Calculated properties

Ti3Ru [P4/mmm, no. 123] | BEEF-vdW | unit cell volume: 63.58 Å³ | number of atoms in the cell: 4
Ba2AlBi5 [I4mm, no. 107] | PET-OMat-S (machine-learned potential) | volume of the unit cell (16 atoms): 555.4 Å³ | volume per atom: 34.71 Å³
BaPbTi2O6 [P4/mmm, no. 123] | DFT-PBEsol | unit cell volume: 122.8 Å³ | number of formula units Z: 1 | volume per atom: 12.28 Å³
HgS [C2] | HSE06+D3(BJ) | unit-cell volume: 275.5 Å³ | number of atoms in the cell: 12 | volume per atom: 22.96 Å³